Simulation summary

chalcopyrite InLiS2 by DFT-r2SCAN → unit cell volume (Z = 4) 364.4 Å³
CoAgCu (space group P3m1) by MACE-MPA-0 (machine-learned potential) → volume of the unit cell 41.50 Å³, number of atoms in the cell 3
Cd3SSeTe (space group P3m1, #156) by DFT-PBEsol → unit cell volume 345.9 Å³, number of formula units Z 2
Fe8MoO28P7 (space group P1, #1) by r²SCAN+U → unit cell volume (Z = 1) 503.8 Å³, volume per atom 11.45 Å³
Ga2Ni5Pt2 (space group C2/m, #12) by DFT-PBEsol → cell volume 218.3 Å³, number of formula units Z 2
CdI2-type PtSe2 by optB88-vdW (remark: doubtful: it relaxed to a cell whose proportions differ from the given one's by over 8%) → volume of the unit cell 66.26 Å³, number of formula units Z 1
Ti2BiKO6 (space group Fm-3m, #225) by r²SCAN+SOC → unit-cell volume 472.4 Å³, number of atoms in the cell 40
NbGaNa8O8 (space group C2/m, #12) by SevenNet-l3i5 (machine-learned potential) → conventional cell volume (Z = 2) 560.5 Å³